Within r2SCAN with HSE06 band edges, a V_Zn center in kesterite-type Ag2ZnGeS4 (in the growth that favours it most) is found to have an E$_{form}$ (E$_{F}$ at midgap) of 0.79 eV.
The point defect $\mathrm{H_{i}}$ in δ-SrSiO$_{3}$ (at the defect's most favorable μ limit) was studied in r2SCAN with HSE06 band edges, where its E$_{form}$ (E$_{F}$ at midgap) equals 1.15 eV.
The point defect $\mathrm{Sn_{In}}$ in ordered InAs$_{0.875}$P$_{0.125}$ in F-43m (16e site at (0.13, 0.13, 0.13), most favorable growth conditions for the defect) was studied in r2SCAN+rVV10 with HSE06 band edges (remark: further charges may be stable), where its E$_{form}$ (E$_{F}$ at midgap) equals -0.29 eV.
The point defect $\mathrm{Vac_{O}}$ in PdTiO$_{4}$ in I4$_{1}$md (8b lattice site, (x, y, z) = (0, 0.3, 0.5), host decomposition phases as chemical reservoirs) was studied in r2SCAN with HSE06 band edges (remark: further charges may be stable), where its E$_{form}$ (E$_{F}$ at midgap) equals 1.40 eV.
Sb on Sn's site in BiSnBS4 in P21 (in the growth that favours it most) was studied in r2SCAN+rVV10 with HSE06 band edges, where its E$_{form}$ (E$_{F}$ at midgap) equals 0.42 eV.
N on O's site in post-perovskite MgGeO3 in Cmcm (site 8f at 0 0.37 0.56, in the growth that favours it most) was studied in r2SCAN with HSE06 band edges, where its E$_{form}$ (E$_{F}$ at midgap) equals 2.74 eV.
Within r2SCAN with HSE06 band edges, the point defect $\mathrm{Ni_{Mg}}$ in Mg$_{3}$P$_{2}$ in Ia-3 (at the defect's most favorable μ limit) (remark: further charges may be stable) is found to have an E$_{form}$ (E$_{F}$ at midgap) of 1.82 eV.
The point defect $\mathrm{La_{Al}}$ in La$_{3}$BeAlS$_{7}$ in P6$_{3}$ (at the defect's most favorable μ limit) was studied in r2SCAN with HSE06 band edges, where its E$_{form}$ (E$_{F}$ at midgap) equals 1.72 eV.
Within r2SCAN with HSE06 band edges, the point defect $\mathrm{Fe_{Mg}}$ in Cs$_{4}$Mg$_{3}$H$_{10}$ in Cmce (4a site (0, 0, 0), in equilibrium with the host's decomposition products) (remark: further charges may be stable) is found to have an E$_{form}$ (E$_{F}$ at midgap) of 0.44 eV.
The point defect $\mathrm{Br_{Se}}$ in epsilon-GaSe (2g position, fractional coordinates 0, 0, 0.35, growth environment where the defect forms most readily) was studied in r2SCAN+rVV10 with HSE06 band edges, where its E$_{form}$ (E$_{F}$ at midgap) equals 1.08 eV.
Within r2SCAN with HSE06 band edges, the point defect $\mathrm{F_{O}}$ in alpha-TeO$_{2}$ (at the defect's most favorable μ limit) is found to have an E$_{form}$ (E$_{F}$ at midgap) of 0.37 eV.
The point defect $\mathrm{K_{Er}}$ in K$_{3}$ErSi$_{3}$O$_{8}$(OH)$_{2}$ in Pnma (at the defect's most favorable μ limit) was studied in r2SCAN with HSE06 band edges (remark: further charges may be stable), where its E$_{form}$ (E$_{F}$ at midgap) equals 1.88 eV.
Mg on Cu's site in Cu3POSe3 in Cm (site 4b at 0.17 0.28 0.59, in the growth that favours it most) was studied in r2SCAN with HSE06 band edges, where its E$_{form}$ (E$_{F}$ at midgap) equals 3.89 eV.
Within r2SCAN with HSE06 band edges, the point defect $\mathrm{Ge_{As}}$ in nowackiite (Cu$_{6}$Zn$_{3}$As$_{4}$S$_{12}$) (3a position (0, 0, 0.31), optimal growth conditions for forming this defect) is found to have an E$_{form}$ (E$_{F}$ at midgap) of 0.31 eV.
Within r2SCAN with HSE06 band edges, the point defect $\mathrm{O_{i}}$ in CaIn$_{2}$O$_{4}$ in Fd-3m (at the defect's most favorable μ limit) is found to have an E$_{form}$ (E$_{F}$ at midgap) of 2.11 eV.
The point defect $\mathrm{F_{S}}$ in Ga$_{2}$TeS$_{4}$ in I4/m (at the defect's most favorable μ limit) was studied in r2SCAN+rVV10 with HSE06 band edges (remark: further charges may be stable), where its E$_{form}$ (E$_{F}$ at midgap) equals 1.71 eV.